First-principles data

At the DFT-PBEsol level, La₂FeGe₄ (Amm2, orthorhombic) (remark: other calculations of this phase find no net moment) shows a magnetic moment of 1.73 μB per formula unit. At the hybrid DFT (HSE06) level, Li2MgSbH (P4/mmm) shows a magnetic moment per formula unit of 0.00 μB. According to DFT-PBEsol, CoNiCu (P3m1, trigonal) (remark: other calculations of this phase find no net moment) has a total spin moment of 2.11 μB per formula unit. At the PBE0 level, Li2EuGeS4 (I-42m) (remark: in its own antiferromagnetic order) shows a total magnetic moment of 0.00 μB per formula unit. At the DFT (r2SCAN) level, Co₄Pt₅Cu (P4/mmm, tetragonal) (remark: another spin order may be lower) shows a total spin moment per formula unit of 10.07 μB. According to DFT (r2SCAN), Sr₃Cr₂W₂O₁₂ (R3m, rhombohedral) has a magnetic moment per formula unit of 0.00 μB. According to DFT-PBEsol, Fe₂CoPdB₄ (Pm, monoclinic) (remark: another spin order may be lower) has a net magnetic moment of 1.10 μB/formula unit. At the DFT-PBEsol level, TiFeCoSi (P4₂22, tetragonal) (remark: another spin order may be lower) shows a magnetic moment per formula unit of 0.88 μB. At the DFT (r2SCAN) level, Fe₂AlB₂ MAB phase shows a M_tot per f.u. of 2.99 μ_B. At the r2SCAN+rVV10 level, Sn₄As₃ (R3̄m, rhombohedral) shows a magnetic moment per formula unit of 0.00 μB. According to DFT (r2SCAN), Cu₉P₄ (Pm3̄m, cubic) has a total magnetic moment of 0.00 μB per formula unit. At the DFT-PBEsol level, Ba₄Ru₂TaNbO₁₂ (I4/mmm, tetragonal) (remark: another spin order may be lower) shows a total magnetic moment of 2.05 μB/formula unit. At the DFT (r2SCAN) level, barium iron molybdate (Ba₂FeMoO₆) (R3̄m, rhombohedral) shows a magnetic moment of 4.0 μB/formula unit. According to DFT (r2SCAN), Co₄Ni₂Zn₂C (P4/mmm, tetragonal) (remark: another spin order may be lower) has a magnetic moment of 4.24 μB per formula unit. At the DFT-PBE level, AgVO3 (I-4m2) shows a net moment per formula unit of 0.00 μB. According to DFT (LDA), LiCoF4 (Cmmm) (remark: not the ground state) has a net moment per formula unit of 0.00 μB. According to DFT (LDA), V2Se3Te (R3m) (remark: another spin order may be lower) has a total spin moment per formula unit of 1.70 μB. At the r2SCAN+rVV10 level, Cu₅(BO₃)Se (Pnma, orthorhombic) shows a net magnetic moment of 0.00 μB per formula unit. At the vdW-DF-cx level, Fe₄ZnGaN₂ (P6̄m2, hexagonal) (remark: another spin order may be lower) shows a total spin moment per formula unit of 4.52 μB. At the DFT (r2SCAN) level, Ba6Sr4V6O25 (P1) shows a magnetic moment per formula unit of 0.00 μB. At the r2SCAN+U level, BaMn₆O₁₂ (C2/m, monoclinic) shows a magnetic moment of 0.00 μB/formula unit. At the DFT (r2SCAN) level, Ti4In3B2 (P63/mmc) shows a magnetic moment of 0.00 μB per formula unit. According to DFT-PBEsol, LuSc₅IrO₁₂ (P1, triclinic) (remark: another spin order may be lower) has a magnetic moment per formula unit of 3.00 μB. According to DFT (r2SCAN), cadmium iodate (Cd(IO₃)₂) (P2₁, monoclinic) has a magnetic moment of 0.00 μB/formula unit. According to DFT-PBEsol, Y₂AlSi₂ (Immm, orthorhombic) has a magnetic moment per formula unit of 0.00 μB. According to HSE06+D3, Y2BiO4Cl (P4mm) has a magnetic moment of 0.00 μB/formula unit. According to PBEsol+SOC, DyCuOSe (P4/nmm, tetragonal) (remark: not the ground state) has a net magnetic moment of 4.90 μB per formula unit. According to DFT (r2SCAN), YFe₄Al₈ (I4/mmm, tetragonal) has a total magnetic moment of 7.06 μB per formula unit. According to HSE03, FePbO₃ (R3̄, rhombohedral) (remark: doubtful: the run may have ended in a false, metastable or unconverged electronic or spin state) has a net moment of 2.0 μB/formula unit. At the DFT-PBE level, W₃Mn₂₀C₆ (Fm3̄m, cubic) (remark: another spin order may be lower) shows a total spin moment of 15.49 μB per formula unit. According to DFT (r2SCAN), L21 CeAu₂In has a total magnetic moment per formula unit of 0.00 μB. At the r2SCAN+U level, Lu2Mn2O7 (Fd-3m) shows a magnetic moment of 6.00 μB per formula unit.